Computed values

compound & symmetry & system & theory & remark & result \\
\hline
YFe$_{2}$Si$_{2}$ & I4/mmm & - & PBEsol & - & near-Fermi-level density of states (DOS, window half-width ≈ 0.2 eV) 0.948 states/eV per atom; Hill shear modulus 86.89 GPa; Young's modulus (Voigt–Reuss–Hill average) 219.5 GPa; C$_{11}$ 264.1 GPa; C$_{12}$ 94.19 GPa; C$_{13}$ 111.1 GPa \\
HfNb & P2$_{1}$/m & - & HSEsol & - & near-Fermi-level density of states (DOS, window half-width ≈ 0.2 eV) 1.060 states/eV per atom; average v$_{F}$ 3.303 10⁵ m/s \\
Co$_{2}$AgCu$_{3}$ & P4/mmm & keeping the Pt$_{2}$AgCu$_{3}$ lattice & AM05 & - & near-Fermi-level density of states (DOS, window half-width ≈ 0.2 eV) 1.168 states/eV per atom; spin polarization ratio near the Fermi energy -73.05 %; largest local magnetic moment (spin contribution) 1.682 μ_B \\
Sn$_{7}$C & Pmm2 & - & SCAN & - & near-Fermi-level density of states (DOS, window half-width ≈ 0.2 eV) 0.196 states/eV per atom \\
rutile MoO$_{2}$ & - & - & LDA & - & near-Fermi-level density of states (DOS, window half-width ≈ 0.2 eV) 0.904 states/eV per atom; spin polarization ratio near the Fermi energy 31.77 %; largest local magnetic moment (spin contribution) 1.235 μ_B \\
(100)-oriented ZrPt$_{2}$Si$_{2}$ surface & P4/nmm & thickness t = 5.8 Å & optPBE-vdW & - & near-Fermi-level density of states (DOS, window half-width ≈ 0.2 eV) 0.643 states/eV per atom \\
YPd$_{2}$AlGa$_{2}$ & P-3m1 & - & r2SCAN+SOC & - & near-Fermi-level density of states (DOS, window half-width ≈ 0.2 eV) 0.456 states/eV per atom \\
Re$_{7}$Fe & Fm-3m & keeping the Mn$_{7}$Fe lattice & LDA (VWN) & - & near-Fermi-level density of states (DOS, window half-width ≈ 0.2 eV) 0.620 states/eV per atom; largest local magnetic moment (spin contribution) 0.000 μ_B \\
SnCu & R-3m & - & TPSS & - & near-Fermi-level density of states (DOS, window half-width ≈ 0.2 eV) 0.347 states/eV per atom; average v$_{F}$ 12.70 10⁵ m/s; energy relative to the P63/mmc phase 151.8 meV atom⁻¹ \\
alpha-Ti & - & +1.5% shear deformation between [11-20] and [1-100] & LDA & - & near-Fermi-level density of states (DOS, window half-width ≈ 0.2 eV) 1.139 states/eV per atom; average v$_{F}$ 2.690 10⁵ m/s; strain energy per atom 0.502 meV atom⁻¹; shearing stress 0.469 GPa \\
LaPtNiIn$_{2}$ & P4/nmm & keeping the LaPtPdIn$_{2}$ lattice & PBEsol & doubtful & near-Fermi-level density of states (DOS, window half-width ≈ 0.2 eV) 0.723 states/eV per atom \\
Sc2PtSn & P4/mmm & (110) surface, 6.9 Å film & PBEsol & - & near-Fermi-level density of states (DOS, window half-width ≈ 0.2 eV) 0.559 states/eV per atom \\